Calculated properties

- Li2CdTi6C3 (Cm): r2SCAN (remark: doubtful) unit cell volume 359.1 Å³, number of atoms in the cell 24
- CuLi2Ge (F-43m): r2SCAN unit cell volume (Z = 4) 206.4 Å³